Within r2SCAN, ScTiNi2 [No. 225] is found to have a volume of 14.4 Å³/atom.
Y3Ni2PdIn3 [P-62m] was studied in r2SCAN, where its electrons per atom (filled shells, In 5s) equals 1.1, its band centre from the Fermi level (filled shells, In 5s) equals -5.88 eV, its electrons per atom (filled shells, In 5p) equals 2.3 and its band centre from the Fermi level (filled shells, In 5p) equals -2.30 eV.
C10H8O3 [No. 2] was studied in r2SCAN+rVV10, where its bulk modulus equals 14 GPa.
Ca5P3H [P63/mcm] was studied in r2SCAN, where its formation energy equals -1.26 eV/atom.